Calculated properties

Ba2LaSbO6 in C2/m, No. 12 by DFT (r2SCAN) → volume 16.2 Å³/atom
LiRuF6 in R-3, No. 148 by DFT (r2SCAN) → volume 12.3 Å³/atom
Mg2O in P-6m2, No. 187 by DFT (r2SCAN) → volume 13.4 Å³/atom
LaYAl2O6 in Pmn21, No. 31 by hybrid DFT (HSE06) → volume 10.5 Å³/atom